Computed values

Task: estimate the r2SCAN + SOC result for hole transport in Al$_2$SrH$_2$ in P$\bar{3}$m1 (remark: The undoped crystal's own electrons and holes change the coefficient by 10 μV/K or more up to 10²⁰ per cm³ at 300 K, up to 10²⁰ at 600 K and up to 10²⁰ at 900 K, and the second set's often at heavier doping and lower temperature too. Those values, of which some even have their sign reversed, hang on the overlap, and on giving electrons and holes the same relaxation time. r2SCAN can close a real gap. HSE06 gives these bands no gap).
Answer: S at carrier concentration 1e+18 cm⁻³ and T = 300 K -18 μV K⁻¹, S at carrier concentration 1e+19 cm⁻³ and T = 300 K -18 μV K⁻¹, S at carrier concentration 1e+20 cm⁻³ and T = 300 K -14 μV K⁻¹ and S at carrier concentration 1e+21 cm⁻³ and T = 300 K 17 μV K⁻¹

Task: estimate the r2SCAN + SOC result for electrons in PtN2 in Pa-3.
Answer: S at carrier concentration 1e+18 cm⁻³ and T = 300 K -620 μV K⁻¹, S at carrier concentration 1e+19 cm⁻³ and T = 300 K -424 μV K⁻¹, S at carrier concentration 1e+20 cm⁻³ and T = 300 K -245 μV K⁻¹ and S at carrier concentration 1e+21 cm⁻³ and T = 300 K -145 μV K⁻¹

Task: estimate the r2SCAN + SOC result for electron carriers in AlGaZnTe$_4$ in I$\bar{4}$.
Answer: S at carrier concentration 1e+18 cm⁻³ and T = 300 K -378 μV K⁻¹, S at carrier concentration 1e+19 cm⁻³ and T = 300 K -190 μV K⁻¹, S at carrier concentration 1e+20 cm⁻³ and T = 300 K -61 μV K⁻¹ and S at carrier concentration 1e+21 cm⁻³ and T = 300 K -31 μV K⁻¹

Q: What does HSE06 + SOC give for hole transport in α-NaFeO2-type HfSrN$_2$?
A: The S at carrier concentration 1e+18 cm⁻³ and T = 300 K is 404 μV K⁻¹, the S at carrier concentration 1e+19 cm⁻³ and T = 300 K is 218 μV K⁻¹, the S at carrier concentration 1e+20 cm⁻³ and T = 300 K is 100 μV K⁻¹ and the S at carrier concentration 1e+21 cm⁻³ and T = 300 K is 41 μV K⁻¹.